First-principles data

r2SCAN shifted to the HSE06 gap run on Zn2ScAsO6 (space group C2/c, monoclinic) finished: onset of direct absorption at 1 per μm = 4.24 eV, calculated onset above band gap = 0.06 eV, onset of direct absorption at 10 per μm = 4.98 eV, direct absorption at 589 nm = 0.00 per μm, efficiency of an ideal solar cell 0.5 μm thick by direct absorption = 0.0 %
r2SCAN+rVV10 shifted to the HSE06 gap run on CsLuSe2 (space group R-3m, rhombohedral) finished: onset of direct absorption at 1 per μm = 3.41 eV, calculated onset above band gap = 0.84 eV, onset of direct absorption at 10 per μm = 3.51 eV, direct absorption at 589 nm = 0.00 per μm, efficiency of an ideal solar cell 0.5 μm thick by direct absorption = 1.2 %
r2SCAN+U shifted to the HSE06 gap run on Tutton salt K2Co(SO4)2·6H2O finished: onset of direct absorption at 1 per μm = 6.16 eV, calculated onset above band gap = 1.03 eV, onset of direct absorption at 10 per μm = 8.69 eV, direct absorption at 589 nm = 0.00 per μm, efficiency of an ideal solar cell 0.5 μm thick by direct absorption = 0.0 %
r2SCAN shifted to the HSE06 gap run on K3ZnH5 (space group I4/mcm, tetragonal) finished: onset of direct absorption at 1 per μm = 4.85 eV, calculated onset above band gap = 0.04 eV, onset of direct absorption at 10 per μm = 5.62 eV, direct absorption at 589 nm = 0.00 per μm, efficiency of an ideal solar cell 0.5 μm thick by direct absorption = 0.0 %
r2SCAN+rVV10 shifted to the HSE06 gap run on K2B2S5 (space group Pnma) finished: onset of direct absorption at 1 per μm = 3.93 eV, calculated onset above band gap = 0.05 eV, onset of direct absorption at 10 per μm = 4.21 eV, direct absorption at 589 nm = 0.00 per μm, efficiency of an ideal solar cell 0.5 μm thick by direct absorption = 0.1 %
r2SCAN+rVV10 shifted to the HSE06 gap run on C16H12F4N2 (space group P2_1/c, monoclinic) finished: onset of direct absorption at 1 per μm = 4.24 eV, calculated onset above band gap = 0.01 eV, onset of direct absorption at 10 per μm = 4.24 eV, direct absorption at 589 nm = 0.00 per μm, efficiency of an ideal solar cell 0.5 μm thick by direct absorption = 0.0 %
r2SCAN+rVV10 shifted to the HSE06 gap run on CsIBr4 (space group C2/c, monoclinic) finished: onset of direct absorption at 1 per μm = 3.00 eV, calculated onset above band gap = 0.12 eV, onset of direct absorption at 10 per μm = 3.34 eV, direct absorption at 589 nm = 0.00 per μm, efficiency of an ideal solar cell 0.5 μm thick by direct absorption = 4.6 %
r2SCAN+U shifted to the HSE06 gap run on Rb3Co2PaO6 (space group C2/m, monoclinic) finished: onset of direct absorption at 1 per μm = 4.35 eV, calculated onset above band gap = 0.41 eV, onset of direct absorption at 10 per μm = 4.98 eV, direct absorption at 589 nm = 0.00 per μm, efficiency of an ideal solar cell 0.5 μm thick by direct absorption = 0.0 %
r2SCAN shifted to the HSE06 gap run on CsOsF6 (space group R-3m) finished: onset of direct absorption at 1 per μm = 3.84 eV, calculated onset above band gap = 0.00 eV, onset of direct absorption at 10 per μm = 6.57 eV, direct absorption at 589 nm = 0.00 per μm, efficiency of an ideal solar cell 0.5 μm thick by direct absorption = 0.1 %
r2SCAN+rVV10 shifted to the HSE06 gap run on (NH4)2SnF6 (space group P-3m1, trigonal) finished: onset of direct absorption at 1 per μm = 8.05 eV, calculated onset above band gap = 0.20 eV, onset of direct absorption at 10 per μm = 8.43 eV, direct absorption at 589 nm = 0.00 per μm, efficiency of an ideal solar cell 0.5 μm thick by direct absorption = 0.0 %
r2SCAN shifted to the HSE06 gap run on Gd2O2(CO3) (gadolinium oxycarbonate) (space group Cmcm, orthorhombic) finished: onset of direct absorption at 1 per μm = 6.19 eV, calculated onset above band gap = 0.35 eV, onset of direct absorption at 10 per μm = 6.50 eV, direct absorption at 589 nm = 0.00 per μm, efficiency of an ideal solar cell 0.5 μm thick by direct absorption = 0.0 %
r2SCAN shifted to the HSE06 gap run on SrTeO3 (space group Pnma) finished: onset of direct absorption at 1 per μm = 4.94 eV, calculated onset above band gap = 0.20 eV, onset of direct absorption at 10 per μm = 5.28 eV, direct absorption at 589 nm = 0.00 per μm, efficiency of an ideal solar cell 0.5 μm thick by direct absorption = 0.0 %
r2SCAN shifted to the HSE06 gap run on AgAl11O17 (space group Ama2) finished: onset of direct absorption at 1 per μm = 5.64 eV, calculated onset above band gap = 0.73 eV, onset of direct absorption at 10 per μm = 6.76 eV, direct absorption at 589 nm = 0.00 per μm, efficiency of an ideal solar cell 0.5 μm thick by direct absorption = 0.0 %
r2SCAN+U shifted to the HSE06 gap run on NaU(SO4)2·H2O (space group P3221) finished: onset of direct absorption at 1 per μm = 3.45 eV, calculated onset above band gap = 0.05 eV, onset of direct absorption at 10 per μm = 4.78 eV, direct absorption at 589 nm = 0.00 per μm, efficiency of an ideal solar cell 0.5 μm thick by direct absorption = 1.2 %
r2SCAN+rVV10 shifted to the HSE06 gap run on Be4(P2S6)3 (space group C2/m, monoclinic) finished: onset of direct absorption at 1 per μm = 3.13 eV, calculated onset above band gap = 0.37 eV, onset of direct absorption at 10 per μm = 3.80 eV, direct absorption at 589 nm = 0.00 per μm, efficiency of an ideal solar cell 0.5 μm thick by direct absorption = 3.5 %
r2SCAN+rVV10 shifted to the HSE06 gap run on RbLuS2 (space group R-3m, rhombohedral) finished: onset of direct absorption at 1 per μm = 4.12 eV, calculated onset above band gap = 0.90 eV, onset of direct absorption at 10 per μm = 4.16 eV, direct absorption at 589 nm = 0.00 per μm, efficiency of an ideal solar cell 0.5 μm thick by direct absorption = 0.0 %
r2SCAN+rVV10 shifted to the HSE06 gap run on Rb3VO2S2 (space group Fmm2, orthorhombic) finished: onset of direct absorption at 1 per μm = 3.32 eV, calculated onset above band gap = 0.06 eV, onset of direct absorption at 10 per μm = 3.46 eV, direct absorption at 589 nm = 0.00 per μm, efficiency of an ideal solar cell 0.5 μm thick by direct absorption = 2.1 %
r2SCAN+U shifted to the HSE06 gap run on HgNiGe2O6 (space group C2/c, monoclinic) finished: onset of direct absorption at 1 per μm = 3.62 eV, calculated onset above band gap = 0.75 eV, onset of direct absorption at 10 per μm = 4.50 eV, direct absorption at 589 nm = 0.00 per μm, efficiency of an ideal solar cell 0.5 μm thick by direct absorption = 1.2 %
r2SCAN shifted to the HSE06 gap run on CsK3Sb2O5 (space group Cm, monoclinic) finished: onset of direct absorption at 1 per μm = 4.12 eV, calculated onset above band gap = 0.05 eV, onset of direct absorption at 10 per μm = 4.27 eV, direct absorption at 589 nm = 0.00 per μm, efficiency of an ideal solar cell 0.5 μm thick by direct absorption = 0.0 %
r2SCAN shifted to the HSE06 gap run on Mg2GaTaN4 (space group Pmn2_1, orthorhombic) finished: onset of direct absorption at 1 per μm = 4.76 eV, calculated onset above band gap = 0.42 eV, onset of direct absorption at 10 per μm = 5.32 eV, direct absorption at 589 nm = 0.00 per μm, efficiency of an ideal solar cell 0.5 μm thick by direct absorption = 0.0 %
r2SCAN+U shifted to the HSE06 gap run on RbFePdF6 (space group P312) finished: onset of direct absorption at 1 per μm = 4.16 eV, calculated onset above band gap = 0.02 eV, onset of direct absorption at 10 per μm = 4.25 eV, direct absorption at 589 nm = 0.00 per μm, efficiency of an ideal solar cell 0.5 μm thick by direct absorption = 0.0 %
r2SCAN+U shifted to the HSE06 gap run on MnInTaO6 (space group P4_2nm, tetragonal) finished: onset of direct absorption at 1 per μm = 3.26 eV, calculated onset above band gap = 0.46 eV, onset of direct absorption at 10 per μm = 3.64 eV, direct absorption at 589 nm = 0.00 per μm, efficiency of an ideal solar cell 0.5 μm thick by direct absorption = 2.5 %
r2SCAN+U shifted to the HSE06 gap run on Li2MgNiF6 (space group R3, rhombohedral) finished: onset of direct absorption at 1 per μm = 6.71 eV, calculated onset above band gap = 0.12 eV, onset of direct absorption at 10 per μm = 8.21 eV, direct absorption at 589 nm = 0.00 per μm, efficiency of an ideal solar cell 0.5 μm thick by direct absorption = 0.0 %
r2SCAN shifted to the HSE06 gap run on La2O2(CO3) (space group Cmcm) finished: onset of direct absorption at 1 per μm = 5.90 eV, calculated onset above band gap = 0.44 eV, onset of direct absorption at 10 per μm = 6.58 eV, direct absorption at 589 nm = 0.00 per μm, efficiency of an ideal solar cell 0.5 μm thick by direct absorption = 0.0 %
r2SCAN shifted to the HSE06 gap run on CsSmO2 (space group P6_3/mmc, hexagonal) (remark: 4f levels left out) finished: onset of direct absorption at 1 per μm = 4.42 eV, calculated onset above band gap = 0.19 eV, onset of direct absorption at 10 per μm = 5.42 eV, direct absorption at 589 nm = 0.00 per μm, efficiency of an ideal solar cell 0.5 μm thick by direct absorption = 0.0 %
r2SCAN+U+rVV10 shifted to the HSE06 gap run on NaMnICl2 (space group P21/m) finished: onset of direct absorption at 1 per μm = 4.60 eV, calculated onset above band gap = 0.20 eV, onset of direct absorption at 10 per μm = 4.92 eV, direct absorption at 589 nm = 0.00 per μm, efficiency of an ideal solar cell 0.5 μm thick by direct absorption = 0.0 %
r2SCAN+rVV10 shifted to the HSE06 gap run on Li3ScBr6 (lithium scandium bromide) (space group C2, monoclinic) finished: onset of direct absorption at 1 per μm = 4.66 eV, calculated onset above band gap = 0.13 eV, onset of direct absorption at 10 per μm = 4.75 eV, direct absorption at 589 nm = 0.00 per μm, efficiency of an ideal solar cell 0.5 μm thick by direct absorption = 0.0 %
r2SCAN+U shifted to the HSE06 gap run on La2NiGeO6 (space group C2/m, monoclinic) finished: onset of direct absorption at 1 per μm = 5.04 eV, calculated onset above band gap = 0.24 eV, onset of direct absorption at 10 per μm = 5.64 eV, direct absorption at 589 nm = 0.00 per μm, efficiency of an ideal solar cell 0.5 μm thick by direct absorption = 0.0 %
r2SCAN+U shifted to the HSE06 gap run on Li4PbMnO6 (space group C2, monoclinic) finished: onset of direct absorption at 1 per μm = 4.20 eV, calculated onset above band gap = 0.29 eV, onset of direct absorption at 10 per μm = 4.34 eV, direct absorption at 589 nm = 0.00 per μm, efficiency of an ideal solar cell 0.5 μm thick by direct absorption = 0.0 %
r2SCAN+rVV10 shifted to the HSE06 gap run on C14H10N2 (space group P21/c) finished: onset of direct absorption at 1 per μm = 3.35 eV, calculated onset above band gap = 0.03 eV, onset of direct absorption at 10 per μm = 3.37 eV, direct absorption at 589 nm = 0.00 per μm, efficiency of an ideal solar cell 0.5 μm thick by direct absorption = 2.0 %
r2SCAN shifted to the HSE06 gap run on monoclinic samarium oxymolybdate (remark: 4f levels left out) finished: onset of direct absorption at 1 per μm = 3.97 eV, calculated onset above band gap = 0.52 eV, onset of direct absorption at 10 per μm = 4.38 eV, direct absorption at 589 nm = 0.00 per μm, efficiency of an ideal solar cell 0.5 μm thick by direct absorption = 0.2 %
r2SCAN+rVV10 shifted to the HSE06 gap run on Cs2LaInBr6 (space group P2_1/c, monoclinic) finished: onset of direct absorption at 1 per μm = 3.82 eV, calculated onset above band gap = 0.12 eV, onset of direct absorption at 10 per μm = 3.91 eV, direct absorption at 589 nm = 0.00 per μm, efficiency of an ideal solar cell 0.5 μm thick by direct absorption = 0.2 %